When cobalt monosilicide (CoSi) in #62 (biaxially strained by -1.2% in the (001) plane) is calculated with r2SCAN meta-GGA, the largest Co–ligand distance in the first coordination shell is 2.359 Å and the out-of-plane strain ε⊥ for the (001) orientation is 0.981 %.
When Co4AlIn2Ge in Pmmm is calculated with r2SCAN meta-GGA, the largest Co–ligand distance in the first coordination shell is 3.091 Å.